Calculated properties

crystal, space group, method, remark, result
Ba2ZrTiO6, Fm-3m, r²SCAN, -, unit cell volume 550.4 Å³; number of atoms in the cell 40
AlNaCs2Cl6, Fm-3m, PBEsol, -, volume of the conventional unit cell (Z = 4) 1062 Å³; volume per atom 26.56 Å³
Y2Se3S, P1, SevenNet-0+D3(BJ) (machine-learned potential), -, conventional cell volume 150.8 Å³; number of formula units Z 1
AlAsSiSe, P3m1, r2SCAN+D3(BJ), -, unit cell volume 95.52 Å³; number of formula units Z 1; volume per atom 23.88 Å³
AlAg4Mg5, P4/mmm, r²SCAN, -, volume of the unit cell 182.2 Å³; number of formula units Z 1
AgCu3O4, Cmmm, PBEsol, -, cell volume V (16 atoms) 184.6 Å³
TiTaSi4, Amm2, r²SCAN, -, volume of the unit cell 173.4 Å³; number of atoms in the cell 12
Cs2Po5, C2/m, PBEsol, -, unit cell volume 616.2 Å³; number of formula units Z 2
Al3SbS4Se2, Cm, vdW-DF3-opt1, -, cell volume V (20 atoms) 503.9 Å³
double perovskite RuLuBa2O6, -, MACE-MPA-0 (machine-learned potential), not the ground state, volume of the unit cell 582.1 Å³; number of formula units Z 4; volume per atom 14.55 Å³
AgInSe2, P3m1, PBEsol, -, volume of the conventional unit cell 110.0 Å³; number of atoms in the cell 4
V16GaBi15O64, I-4m2, r²SCAN, -, cell volume 2705 Å³; number of atoms in the cell 192
Ni9Ti2Zr, R-3m, EAM (force field), -, "cell volume (hexagonal axes, Z = 3) 447.3 Å³"
Ir3Ba2O10, C2/m, r²SCAN, -, conventional cell volume (Z = 4) 781.8 Å³; volume per atom 13.03 Å³
SrZrSi2, Amm2, MACE-MPA-0 (machine-learned potential), -, cell volume 187.6 Å³; number of formula units Z 2
TiSrO3, Amm2, SevenNet-0 (machine-learned potential), -, volume of the unit cell (10 atoms) 123.6 Å³